Within r2SCAN+rVV10, the (100) surface of PbSiP2 (I-42d) (remark: perhaps lowered by a distortion) is found to have a surface energy of 0.70 J/m2.

Within r2SCAN0, Ba15 Cu1 Hf16 O48 (I4mm) is found to have a volume of 14.4 Å³/atom.

Within r2SCAN+rVV10, C11H9CeN2O7 (P-1) is found to have a bulk over shear modulus of 2.27, a longitudinal sound speed of 4.37 km/s, a transverse sound speed of 2.30 km/s, a mean sound speed of 2.57 km/s, a Debye temperature of 349 K and a minimum lattice thermal conductivity of 1.0 W/(m K).

Within r2SCAN, As2 C2 Ta1 Ti3 (P3m1) is found to have a density of states within about 0.2 eV of the Fermi level of 0.466 states/eV per atom.

Within HSE06, Cr5 O12 (Pbcn) is found to have a calculated band gap of 3.10 eV.

the Os(10-10)/SnSe monolayer contact was studied in r2SCAN+rVV10 with HSE06 band edges (remark: the sheet didn't stay whole; this method failed a lab check: a barrier's change between two contacts, against spectra), where its electron barrier equals 0.639 eV and its hole barrier equals 0.906 eV.

Ag1 In3 Ni8 (R3m) was studied in r2SCAN, where its lattice constant a equals 4.836 Å, its lattice constant c equals 23.69 Å, its density equals 9.571 g/cm³, its mean distance to the nearest neighbour equals 2.533 Å, its shortest distance from Ni to its first shell of neighbours equals 2.403 Å and its longest distance from Ni to its first shell of neighbours equals 2.433 Å.

Cu2 F7 Tl3 (I4/mmm) was studied in r2SCAN+U, where its formation energy equals -1.92 eV/atom.

C19H16N2O2S (P-1) was studied in r2SCAN+rVV10, where its electron effective mass equals 42.00 m_e.

cotunnite-type stannous chloride was studied in r2SCAN+rVV10 and r2SCAN, where its electron Frohlich coupling equals 5.42, its electron polaron binding equals 135 meV, its hole Frohlich coupling equals 5.40, its hole polaron binding equals 138 meV and its mean longitudinal polar phonon equals 23 meV.

Within r2SCAN+D3(BJ), Cd1 Cs1 O4 Rb1 Zr1 (I-4) is found to have a volume of 20.8 Å³/atom.

TmPtSb (F-43m) was studied in r2SCAN, where its volume equals 23.0 Å³/atom.

Within r2SCAN, CaBi2(O2)(PO4)2 (Fdd2) is found to have an electrons per atom (filled shells, O 2p) of 5.0 and a band centre from the valence band top (filled shells, O 2p) of -4.02 eV.

Within r2SCAN, Au12 Cu1 Pd3 (P4/mmm) is found to have a plasma frequency of 6.99 eV, a rms Fermi velocity of 9.91 ×10⁵ m/s, a resistivity times mean free path of 10.5 ×10⁻¹⁶ Ω m², a lowest plasma frequency of 6.93 eV, a highest plasma frequency of 7.11 eV and a resistivity times mean free path along best axis of 10.1 ×10⁻¹⁶ Ω m².

Within r2SCAN, Ca2 P3 Pd7 Zn1 (I-4m2) is found to have a resistivity times mean free path along worst axis of 135 ×10⁻¹⁶ Ω m².

Ca3 Rh4 Sn2 (C2/m) was studied in r2SCAN, where its field gradient Vzz (Sn) equals 20.8 ×10²¹ V/m² and its field gradient's asymmetry (Sn) equals 0.30.